According to vdW-DF-cx, BiAsP2Se6 in P1 has an E_f of -0.10 eV/atom.